First-principles data

r2SCAN run on CaHfTaIr2 [No. 119] finished: ρλ product along the least favorable axis = 19.0 ×10⁻¹⁶ Ω m²
r2SCAN run on Cu2Al2S3Te [No. 5] finished: ε_s = 8.8